Ga3AlP2As2 in Cm / PBEsol / conventional cell volume (16 atoms): 342.7 Å³
t-PtBi2 / r²SCAN+rVV10 / volume of the conventional unit cell (Z = 3): 234.0 Å³ / volume per atom: 26.00 Å³
SnSi2O6 in C2 / PBE / unit cell volume: 267.9 Å³ / number of atoms in the cell: 18
Ga5As3Sb2 in R3m / PBE / conventional cell volume (hexagonal axes): 787.6 Å³ / number of formula units Z: 3
BaMgZn2 in R3m / vdW-DF-cx / conventional cell volume (hexagonal axes): 315.8 Å³ / number of formula units Z: 3
211 MAX phase Ti2AlC / optB88-vdW / unit cell volume: 111.7 Å³ / number of atoms in the cell: 8
Li2BeF4 in R-3 / optB88-vdW / volume of the unit cell (hexagonal axes): 1380 Å³ / number of atoms in the cell: 126
TiGe3O6 in P4/mmm / LDA / conventional cell volume (10 atoms): 105.7 Å³ / volume per atom: 10.57 Å³
MgTeO4 in I4_1md / r2SCAN / unit cell volume (24 atoms): 265.0 Å³
ThRe2Si2C in P4/mmm / r2SCAN / volume of the unit cell (Z = 1): 92.46 Å³
ScTaMoIr in F-43m / PBEsol / cell volume V (16 atoms): 258.1 Å³
Sr3GeV2O9 in P-3m1 / r2SCAN / volume of the conventional unit cell: 168.6 Å³ / number of formula units Z: 1 / volume per atom: 11.24 Å³